Mn2IrCuSb2 [I-42d]; r²SCAN; total magnetic moment per atom 1.4 μB per atom
LaTa2Ir2 [I4/mmm]; r²SCAN; total magnetic moment per atom 0.0 μB per atom
Ge2MnSe4 [R-3m], pressure: 2 GPa; LDA; total magnetic moment per atom 0.5 μB per atom
RbCuAl(PO4)2 [P21/c]; r²SCAN+U; total magnetic moment per atom 0.0 μB per atom
Ni5Cr2O8 [Immm]; r²SCAN+U; total magnetic moment per atom 0.1 μB per atom
ruthenium(III) iodide [C2/m]; LDA; total magnetic moment per atom 0.0 μB per atom
Ni2VGe [P4/mmm]; r²SCAN; total magnetic moment per atom 0.6 μB per atom
Sc4Hf2Ta4SnC8 [P2/m]; r²SCAN; total magnetic moment per atom 0.1 μB per atom
VCr2Mn [F-43m], (110) surface, 10.0 Å film; r²SCAN+rVV10 (remark: doubtful: the run may have ended in a false, metastable or unconverged electronic or spin state); total magnetic moment per atom 0.9 μB per atom
LiMg2B4 [R-3m]; rev-vdW-DF2; total magnetic moment per atom 0.0 μB per atom
Zr3MnO [Pm-3m], -1% uniaxial strain along [110]; GGA-PBEsol; total magnetic moment per atom 0.5 μB per atom
Lu2Sc2SiBiTe2 [C2/m]; r²SCAN; total magnetic moment per atom 0.0 μB per atom